Simulation summary

r2SCAN run on Ca3Ag3Ga (space group C2/m) finished: mean atoms-in-molecules (AIM) charge on Ca = 1.37 e, mean atoms-in-molecules (AIM) charge on Ag = -1.21 e, mean atoms-in-molecules (AIM) charge on Ga = -0.47 e